trigonal Ta₂C [P3̄1m, No. 162] was studied in DFT (PBEsol), where its unit-cell volume (Z = 3) equals 122.3 Å³ and its volume per atom equals 13.59 Å³.
hexagonal WRu₅ [P6̄2m, No. 189] was studied in DFT (PBEsol), where its unit-cell volume (Z = 1) equals 82.21 Å³.
Within rVV10, Ag2GeS3 [Cmc21] is found to have a unit-cell volume (Z = 4) of 556.6 Å³.
Within DFT (r2SCAN), MoTe2 [C2/m] is found to have a unit-cell volume of 502.9 Å³ and a number of formula units Z of 6.
Within SevenNet-l3i5 (machine-learned potential), rhombohedral Ga₃AlPSb₃ [R3m, No. 160] is found to have a unit-cell volume (hexagonal axes) of 652.1 Å³ and a number of formula units Z of 3.
Within r2SCAN+rVV10, triclinic ordered TeOI₃.₅Br₀.₅ [P1, No. 1] is found to have a unit-cell volume of 449.6 Å³ and a number of atoms in the cell of 12.
Within r2SCAN+rVV10, AgPtSe2 [P-1] is found to have a unit-cell volume of 160.9 Å³, a number of atoms in the cell of 8 and a volume per atom of 20.11 Å³.
Within r2SCAN+D3(BJ), orthorhombic GaAlS₂Se [Cmc2₁, No. 36] is found to have a unit-cell volume of 418.8 Å³, a number of formula units Z of 4 and a volume per atom of 20.94 Å³.